DFT results

When ScNi₂ on Ge (001) is calculated with r2SCAN with HSE06 band edges (remark: this method failed its lab check), the barrier height Φ_Bn is 0.28 eV and the barrier height Φ_Bp is 0.37 eV.

We ran r2SCAN+rVV10 with HSE06 band edges on Ni₃B (010) on YOF (0001) (remark: this method failed a lab check: a barrier's change between two metals on one substrate) and found that its barrier height Φ_Bn is 2.59 eV and its barrier height Φ_Bp is 4.07 eV.

We ran r2SCAN with HSE06 band edges on ZrW₂ on GaAs (001) (remark: this method failed its lab check) and found that its barrier height Φ_Bn is 0.39 eV and its barrier height Φ_Bp is 0.84 eV.

When Fm-3m Pt(111) on R-3 La4Ti3O12(0001) is calculated with r2SCAN+rVV10 with HSE06 band edges (remark: this method failed a lab check: a barrier's change between two metals on one substrate), the barrier height Φ_Bn is 1.36 eV and the barrier height Φ_Bp is 3.14 eV.